compound  space group  case  method  remark  result
CaMgP2O7  P-1  Mg vacancy, in the growth that favours it most  r²SCAN with HSE06 band edges  -  formation energy (charge +2, Fermi level at VBM) 3.13 eV; formation energy (charge +1, Fermi level at VBM) 3.46 eV; formation energy (charge -1, Fermi level at VBM) 4.64 eV; formation energy (charge -2, Fermi level at VBM) 7.10 eV
wurtzite AlN  -  palladium-on-aluminum substitution, in the growth that favours it most  r²SCAN with HSE06 band edges  -  formation energy (charge +3, Fermi level at VBM) 3.49 eV; formation energy (charge +2, Fermi level at VBM) 3.36 eV; formation energy (charge +1, Fermi level at VBM) 3.87 eV; formation energy (charge 0, Fermi level at VBM) 5.31 eV; formation energy (charge -1, Fermi level at VBM) 8.12 eV; formation energy (charge -2, Fermi level at VBM) 11.89 eV
Bi₄Au₃Sm₃  I-43d  gold vacancy, in the growth that favours it most  r²SCAN+rVV10 with HSE06 band edges  -  formation energy (charge 0, Fermi level at VBM) 0.82 eV; formation energy (charge -1, Fermi level at VBM) 0.83 eV
AgNa₃O₂  Ibam  interstitial silver, in the growth that favours it most  r²SCAN with HSE06 band edges  further charges may be stable  formation energy (charge +1, Fermi level at VBM) 2.07 eV
brownmillerite-type In₂Sr₂O₅  -  interstitial indium, in the growth that favours it most  r²SCAN with HSE06 band edges  -  formation energy (charge +3, Fermi level at VBM) -2.49 eV; formation energy (charge +1, Fermi level at VBM) 0.88 eV; formation energy (charge 0, Fermi level at VBM) 3.16 eV
Ga₂SiSe  I-42d  promethium-on-gallium substitution, in the growth that favours it most  r²SCAN with HSE06 band edges  -  formation energy (charge +2, Fermi level at VBM) 2.43 eV; formation energy (charge +1, Fermi level at VBM) 2.97 eV; formation energy (charge 0, Fermi level at VBM) 3.13 eV; formation energy (charge -1, Fermi level at VBM) 5.14 eV; formation energy (charge -2, Fermi level at VBM) 7.33 eV
sinoite (Si₂ON₂)  -  ruthenium-on-silicon substitution, in the growth that favours it most  r²SCAN with HSE06 band edges  -  formation energy (charge +2, Fermi level at VBM) 3.44 eV; formation energy (charge +1, Fermi level at VBM) 3.66 eV; formation energy (charge 0, Fermi level at VBM) 5.42 eV; formation energy (charge -1, Fermi level at VBM) 9.18 eV; formation energy (charge -2, Fermi level at VBM) 14.27 eV; formation energy (charge -3, Fermi level at VBM) 19.44 eV
Sc2Te3  Fddd  I on Te's site, site 32h at 0.12 0.37 0.54, in the growth that favours it most  r²SCAN+rVV10 with HSE06 band edges  -  formation energy (charge +1, Fermi level at VBM) -0.21 eV; formation energy (charge 0, Fermi level at VBM) 0.38 eV
SrYF5  C2/c  Zr on Y's site, in the growth that favours it most  r²SCAN with HSE06 band edges  -  formation energy (charge +1, Fermi level at VBM) -6.78 eV; formation energy (charge 0, Fermi level at VBM) 0.30 eV; formation energy (charge -1, Fermi level at VBM) 9.37 eV
MgCa₄Si₂N₆  Fddd  nitrogen vacancy, site 16f at 0.12 0.49 0.12, in the growth that favours it most  r²SCAN with HSE06 band edges  -  formation energy (charge +3, Fermi level at VBM) -1.99 eV; formation energy (charge +2, Fermi level at VBM) -1.69 eV; formation energy (charge +1, Fermi level at VBM) -1.02 eV; formation energy (charge 0, Fermi level at VBM) 1.64 eV; formation energy (charge -1, Fermi level at VBM) 5.08 eV
CdSiSb2  I-42d  Al on Si's site, in the growth that favours it most  r²SCAN+rVV10 with HSE06 band edges  -  formation energy (charge 0, Fermi level at VBM) 0.19 eV; formation energy (charge -1, Fermi level at VBM) 0.21 eV
V₂O₁₁Se₂  C2/c  interstitial oxygen, in equilibrium with the phases into which the crystal would decompose  r²SCAN with HSE06 band edges  further charges may be stable  formation energy (charge +2, Fermi level at VBM) -2.66 eV; formation energy (charge +1, Fermi level at VBM) -0.84 eV; formation energy (charge 0, Fermi level at VBM) 1.02 eV
InRbCs₂P₂  Ibam  tin-on-indium substitution, in the growth that favours it most  r²SCAN+rVV10 with HSE06 band edges  further charges may be stable  formation energy (charge +1, Fermi level at VBM) -0.70 eV; formation energy (charge -1, Fermi level at VBM) 2.74 eV
Sr2TaN3  C2/c  Sr vacancy, site 8f at 0.24 0.2 0.86, in the growth that favours it most  r²SCAN with HSE06 band edges  further charges may be stable  formation energy (charge 0, Fermi level at VBM) 3.73 eV; formation energy (charge -2, Fermi level at VBM) 5.80 eV
MgAg₂SiS₄  I-4  magnesium vacancy, in the growth that favours it most  r²SCAN with HSE06 band edges  further charges may be stable  formation energy (charge +1, Fermi level at VBM) 1.87 eV; formation energy (charge 0, Fermi level at VBM) 1.84 eV; formation energy (charge -2, Fermi level at VBM) 3.47 eV
BaAs₂  Pc  tin-on-arsenic substitution, site 2a at 0.9 0.35 0.71, in the growth that favours it most  r²SCAN+rVV10 with HSE06 band edges  -  formation energy (charge -1, Fermi level at VBM) 1.46 eV
majindeite (Mo₃Mg₂O₈)  -  oxygen vacancy, site 2a at 0 0 0.08, in the growth that favours it most  r²SCAN with HSE06 band edges  further charges may be stable  formation energy (charge +1, Fermi level at VBM) 0.75 eV; formation energy (charge 0, Fermi level at VBM) 1.62 eV
Aurivillius-phase Nb₂Bi₂SrO₉  Cmc2₁  tin-on-bismuth substitution, in the growth that favours it most  r²SCAN with HSE06 band edges  -  formation energy (charge +1, Fermi level at VBM) -0.91 eV; formation energy (charge 0, Fermi level at VBM) 1.77 eV; formation energy (charge -1, Fermi level at VBM) 4.03 eV
AgBi3O2(PO4)2  P1  interstitial O, in equilibrium with the phases into which the crystal would decompose  r²SCAN with HSE06 band edges  -  formation energy (charge -1, Fermi level at VBM) 3.60 eV; formation energy (charge -2, Fermi level at VBM) 5.21 eV
zircon-type ScAsO₄  I4₁/amd  promethium-on-scandium substitution, in the growth that favours it most  r²SCAN with HSE06 band edges  further charges may be stable  formation energy (charge 0, Fermi level at VBM) 0.78 eV
AlLa₃O₆  Cmc2₁  iron-on-aluminum substitution, in the growth that favours it most  r²SCAN with HSE06 band edges  further charges may be stable; Its formation energy is below zero at every Fermi level, so either the crystal takes up this defect in bulk, or a competing phase that would limit it isn't listed  formation energy (charge -1, Fermi level at VBM) 3.83 eV; formation energy (charge -2, Fermi level at VBM) 8.52 eV
Pt₃CaO₆  Cmmm  sulfur-on-oxygen substitution, site 8p at 0.21 0.37 0, in the growth that favours it most  r²SCAN with HSE06 band edges  -  formation energy (charge 0, Fermi level at VBM) 4.73 eV
ordered Mg₀.₂₅Cd₀.₅Zn₀.₂₅Te  I-4  lithium-on-magnesium substitution, in the growth that favours it most  r²SCAN+rVV10 with HSE06 band edges  -  formation energy (charge +1, Fermi level at VBM) 1.16 eV; formation energy (charge 0, Fermi level at VBM) 1.09 eV; formation energy (charge -1, Fermi level at VBM) 1.19 eV
Ga₂ZnSiAs₄  I-42m  arsenic vacancy, in the growth that favours it most  r²SCAN with HSE06 band edges  -  formation energy (charge +3, Fermi level at VBM) 2.50 eV; formation energy (charge +2, Fermi level at VBM) 2.25 eV; formation energy (charge +1, Fermi level at VBM) 2.09 eV; formation energy (charge 0, Fermi level at VBM) 2.73 eV; formation energy (charge -1, Fermi level at VBM) 3.55 eV; formation energy (charge -2, Fermi level at VBM) 4.70 eV
BaLa2In2O7  P42/mnm  K on Ba's site, in the growth that favours it most  r²SCAN with HSE06 band edges  further charges may be stable  formation energy (charge +1, Fermi level at VBM) 1.68 eV; formation energy (charge 0, Fermi level at VBM) 1.43 eV; formation energy (charge -1, Fermi level at VBM) 2.03 eV
O1-NiO2  P-3m1  interstitial Cu, in equilibrium with the phases into which the crystal would decompose  r²SCAN+rVV10 with HSE06 band edges  further charges may be stable  formation energy (charge +2, Fermi level at VBM) -2.28 eV
CdLi₂SiS₄  Pmn2₁  indium-on-cadmium substitution, in the growth that favours it most  r²SCAN with HSE06 band edges  -  formation energy (charge +1, Fermi level at VBM) -2.04 eV; formation energy (charge 0, Fermi level at VBM) 0.80 eV; formation energy (charge -1, Fermi level at VBM) 3.73 eV
β-CuSCN  P6₃mc  interstitial sulfur, in equilibrium with the phases into which the crystal would decompose  r²SCAN with HSE06 band edges  -  formation energy (charge +1, Fermi level at VBM) 1.97 eV; formation energy (charge 0, Fermi level at VBM) 1.42 eV; formation energy (charge -1, Fermi level at VBM) 3.02 eV; formation energy (charge -2, Fermi level at VBM) 5.46 eV
LiGaW2O8  P2/c  F on O's site, site 4g at 0.37 0.38 0.43, in the growth that favours it most  r²SCAN with HSE06 band edges  -  formation energy (charge +1, Fermi level at VBM) -2.52 eV; formation energy (charge 0, Fermi level at VBM) 1.17 eV; formation energy (charge -1, Fermi level at VBM) 5.58 eV
ordered Ga₀.₂Al₀.₈P  Imm2  antisite gallium on the aluminum sublattice, site 4d at 0 0.4 0, in the growth that favours it most  r²SCAN with HSE06 band edges  -  formation energy (charge 0, Fermi level at VBM) 0.02 eV
α-TiNI  -  iodine vacancy, in equilibrium with the phases into which the crystal would decompose  r²SCAN+rVV10 with HSE06 band edges  -  formation energy (charge +1, Fermi level at VBM) 0.26 eV; formation energy (charge 0, Fermi level at VBM) 0.80 eV
BeSiAsP  Cc  carbon-on-phosphorus substitution, in the growth that favours it most  r²SCAN with HSE06 band edges  -  formation energy (charge 0, Fermi level at VBM) 2.35 eV; formation energy (charge -1, Fermi level at VBM) 2.39 eV